{"formula": "AlGaZr", "sg": "No. 129", "xc": "HSE06", "calculated band gap [eV]": 0.00}
{"formula": "Im-3m W(110) on P21/c LaTaO4(100)", "xc": "r²SCAN+rVV10 with HSE06 band edges", "remark": "this method failed a lab check: a barrier's change between two metals on one substrate", "electron barrier [eV]": 0.516, "hole barrier [eV]": 4.48}
{"formula": "AuAgPd2", "sg": "No. 74", "xc": "r²SCAN", "mean interband ε2 from 800 to 2500 nm": 29}
{"formula": "WMg3O6", "sg": "No. 148", "case": "substitutional Nb impurity at the W site (NbW), on the 3a site, fractional coordinates 0, 0, 0", "xc": "r²SCAN with HSE06 band edges", "zero phonon line (electron capture at charge 0) [eV]": 3.53, "relaxation energy (electron capture at charge 0) [eV]": 1.35, "mean phonon energy (electron capture at charge 0) [meV]": 55, "lower bound on the Huang Rhys factor (electron capture at charge 0)": 24.7, "classical barrier to nonradiative capture (electron capture at charge 0) [eV]": 0.87, "emission peak if radiative (electron capture at charge 0) [eV]": 2.17}
{"formula": "RhMn3Li2O8", "sg": "No. 12", "xc": "r²SCAN+U", "other spins edge below the valence band top [eV]": 0.68, "other spins edge above the conduction band bottom [eV]": 0.83}
{"formula": "CrMgNa2H6", "sg": "No. 123", "xc": "r²SCAN", "field gradient's asymmetry (Cr)": 0.00, "quadrupole coupling size (Cr) [MHz]": 2.04, "highest NQR line (Cr) [MHz]": 1.02}
{"formula": "ReCs2F6", "sg": "No. 164", "xc": "GGA-PBEsol", "largest spin moment on one atom [μB]": 2.456}
{"formula": "post-spinel Mn3O4", "case": "temp. 300 K", "xc": "r²SCAN+U", "frequency below which heat is carried (50%) [cm-1]": 80, "frequency below which heat is carried (90%) [cm-1]": 338}
{"formula": "Zn7CdSe8", "sg": "No. 216", "case": "(2 1 0) slab, Se (out of 3 Se) termination above Se, from the bulk band edges", "xc": "HSE06", "surface electron affinity [eV]": 4.52}
{"formula": "Cr4CaO8", "sg": "No. 166", "xc": "r²SCAN+U", "mean Bader charge (Ca) [e]": 1.66, "mean Bader charge (Cr) [e]": 1.94, "mean Bader charge (O) [e]": -1.18}
{"formula": "ZrBaO3", "sg": "No. 167", "case": "Zr-on-Ba antisite (ZrBa)", "xc": "r²SCAN with HSE06 band edges", "remark": "further charges may be stable", "zero phonon line (hole capture at charge +1) [eV]": 3.71, "relaxation energy (hole capture at charge +1) [eV]": 0.93, "mean phonon energy (hole capture at charge +1) [meV]": 59, "lower bound on the Huang Rhys factor (hole capture at charge +1)": 15.8, "classical barrier to nonradiative capture (hole capture at charge +1) [eV]": 2.07, "emission peak if radiative (hole capture at charge +1) [eV]": 2.78}
{"formula": "TiCa2O3F2", "sg": "No. 129", "xc": "HSE06", "calculated band gap [eV]": 4.03}
{"formula": "ZrHfN2O", "sg": "No. 107", "xc": "PET-OMat-S+D3(BJ) (machine-learned potential)", "lowest optical phonon at the zone centre (negative if imaginary) [cm⁻¹]": 157.3, "mean lattice thermal conductivity at 300 K [W/(m K)]": 11.73, "lattice thermal conductivity across the c axis at 300 K [W/(m K)]": 14.12, "lattice thermal conductivity along the c axis at 300 K [W/(m K)]": 6.964, "mean lattice thermal conductivity at 300 K with a single isotope of each element [W/(m K)]": 11.79}
{"formula": "BaCu2SnSe4", "sg": "Ama2", "xc": "r²SCAN+rVV10 and r²SCAN", "elastic constant (C44) [GPa]": 19.2, "elastic constant (C55) [GPa]": 23.4, "elastic constant (C66) [GPa]": 21.9}
{"formula": "Ru2BaKO6", "sg": "No. 47", "xc": "GGA-PBEsol", "density [g/cm³]": 6.527, "lattice constant a [Å]": 3.912, "lattice constant b [Å]": 3.935, "lattice constant c [Å]": 7.842, "mean distance from the Ru site to its 6 nearest neighbours [Å]": 1.963}
{"formula": "double perovskite CaBa2TeO6", "case": "(1 1 0) slab, slab thickness = 11.8 Å", "xc": "HSE06", "surface electron affinity [eV]": 2.49}
{"formula": "Zn7P10", "sg": "No. 43", "case": "substitutional O impurity at the P site (OP), 16b site (0.08, 0.25, 0.21), under growth conditions most favorable to the defect", "xc": "r²SCAN with HSE06 band edges", "formation energy with Fermi level at valence band top (charge +1) [eV]": 0.73, "formation energy with Fermi level at valence band top (charge 0) [eV]": 2.48, "formation energy with Fermi level at valence band top (charge -1) [eV]": 3.72}
{"formula": "C14H32Br6P2Se", "sg": "No. 2", "xc": "r²SCAN+rVV10", "gap slope with pressure [meV/GPa]": 60.8, "calculated gap slope with log volume [eV]": -0.83, "calculated least direct gap slope with log volume [eV]": -0.88, "hydrostatic bulk modulus [GPa]": 13.7}
{"formula": "C15H17Cl2NO", "sg": "No. 9", "xc": "r²SCAN+rVV10", "mean electron mass [electron masses]": 2.20}
{"formula": "AlZr3C2 MAX phase", "sg": "No. 194", "xc": "r²SCAN", "bulk modulus [GPa]": 150}
{"formula": "AlSmSrO4", "sg": "No. 63", "xc": "r²SCAN", "volume [Å³ per atom]": 12.1}
{"formula": "BaV2O6·H2O", "sg": "P212121", "xc": "BEEF-vdW", "bulk modulus [GPa]": 26}
{"formula": "PdMgLaSi2", "sg": "No. 119", "xc": "r²SCAN", "field gradient Vzz (La) [×10²¹ V/m²]": 4.03, "field gradient's asymmetry (La)": 0.00, "quadrupole coupling size (La) [MHz]": 20.1, "highest NQR line (La) [MHz]": 4.30, "field gradient Vzz (Mg) [×10²¹ V/m²]": -0.47, "field gradient's asymmetry (Mg)": 0.00}
{"formula": "Bi2OS2", "sg": "Ibam", "xc": "r²SCAN+rVV10", "field gradient Vzz (Bi) [×10²¹ V/m²]": -28.0, "field gradient's asymmetry (Bi)": 0.11, "quadrupole coupling size (Bi) [MHz]": 285, "highest NQR line (Bi) [MHz]": 47.5, "field gradient Vzz (O) [×10²¹ V/m²]": 1.60, "field gradient's asymmetry (O)": 0.96}
{"formula": "AgCu3", "sg": "No. 11", "xc": "r²SCAN", "plasma frequency [eV]": 8.02, "rms Fermi velocity [×10⁵ m/s]": 10.5, "resistivity times mean free path [×10⁻¹⁶ Ω m²]": 8.25, "lowest plasma frequency [eV]": 7.94, "highest plasma frequency [eV]": 8.10, "resistivity times mean free path along best axis [×10⁻¹⁶ Ω m²]": 7.92}
{"formula": "ThBa3Se7", "sg": "No. 44", "xc": "r²SCAN", "energy of formation [eV per atom]": -1.92}
{"formula": "CdMgTe2", "sg": "No. 31", "xc": "r²SCAN+rVV10 shifted to the HSE06 gap", "calculated onset above band gap [eV]": 0.09, "onset of direct absorption at 10 per μm [eV]": 3.40, "direct absorption at 589 nm [per μm]": 0.00, "efficiency of an ideal solar cell 0.5 μm thick by direct absorption [%]": 13.4}
{"formula": "SnIn4Se7", "sg": "No. 7", "xc": "r²SCAN+rVV10 shifted to the HSE06 gap", "refractive index at 589 nm (nearly perpendicular to the bc plane)": 2.85, "refractive index at 589 nm (along b)": 2.87, "refractive index at 589 nm (at 7° from c)": 2.96}
{"formula": "AlPtTi6", "sg": "No. 200", "xc": "HSE06", "volume [Å³ per atom]": 16.2}
{"formula": "C2H2KN9", "sg": "No. 14", "xc": "r²SCAN+rVV10", "volume [Å³ per atom]": 11.5}
{"formula": "Zr5Sb3P", "sg": "P63/mcm", "xc": "r²SCAN", "electrons per atom (filled shells, P 3p)": 3.7, "band centre from the Fermi level (filled shells, P 3p) [eV]": -4.28}
{"formula": "VSn3O5", "sg": "No. 99", "xc": "r²SCAN+U+rVV10", "energy of formation [eV per atom]": -1.79}